* I-42d CuGaTe2(110) on F-43m InP(110): r²SCAN+rVV10 interfacial separation energy per unit area 1.34 J/m², d_min across the interface 2.22 angstrom, interfacial dipole shift 0.01 eV
* W (110)/Sc-terminated ScB2 (11−21): r²SCAN+rVV10 interfacial cleavage energy 3.03 J/m², interfacial work of adhesion (bounded above by 2γ of the metal) 3.03 J/m², wetting angle θ 103 degrees, metal–substrate distance 1.94 angstrom
* tetragonal AgGaS2 (110) covered by cubic GaP (110): r²SCAN+rVV10 interfacial separation energy per unit area 0.81 J/m², d_min across the interface 2.19 angstrom, interfacial dipole shift -0.18 eV
* Fm-3m Pt(110) on Cmcm YGe(001), fit 4: r²SCAN+rVV10 work of separation (WoS) 4.56 J/m², minimum atom–atom distance between film and substrate 2.39 angstrom, contact potential difference (CPD) 2.17 eV